Computed values

LDA run on monoclinic Ga2PN (Cm) finished: conventional cell volume (16 atoms) = 245.9 Å³
GGA-PBE run on zinc-blende GaSb (F-43m) finished: conventional cell volume (Z = 4) = 239.9 Å³, volume per atom = 29.99 Å³
r²SCAN run on orthorhombic BaO3 (barium oxide) (Aea2) finished: conventional cell volume = 268.6 Å³, number of formula units Z = 4, volume per atom = 16.79 Å³
r²SCAN run on ZrCr2B4 (Immm) finished: conventional cell volume = 128.9 Å³, number of formula units Z = 2
WC run on rhombohedral ZrVC2 (zirconium vanadium carbide) (R-3m) finished: conventional cell volume (hexagonal axes) = 128.6 Å³, number of formula units Z = 3
r²SCAN run on Li3Cu2Al4 (P-3m1) finished: conventional cell volume = 121.1 Å³, number of atoms in the cell = 9
GGA-PBEsol run on rhombohedral Ca2N (calcium nitride) (R-3m) finished: conventional cell volume (hexagonal axes) = 208.7 Å³, number of atoms in the cell = 9, volume per atom = 23.19 Å³
r²SCAN run on monoclinic HfMo2PtS8 (hafnium molybdenum platinum sulfide) (C2/m) finished: conventional cell volume = 486.4 Å³, number of formula units Z = 2
MACE-MPA-0 (machine-learned potential) run on orthorhombic BaAg2MnS4 (barium silver manganese sulfide) (I222) (remark: doubtful: it relaxed to a cell whose proportions differ from the given one's by over 8%) finished: conventional cell volume (Z = 2) = 377.7 Å³
SevenNet-l3i5 (machine-learned potential) run on Rh3Ag2Sb (P-3m1) finished: conventional cell volume (6 atoms) = 99.07 Å³
HSE06+D3 run on tetragonal RbCaAs (rubidium calcium arsenide) (P4/nmm) finished: conventional cell volume = 196.4 Å³, number of atoms in the cell = 6
rev-vdW-DF2 run on orthorhombic ordered W0.25Mo0.75S1.5Se0.5 (Imm2) finished: conventional cell volume (24 atoms) = 445.4 Å³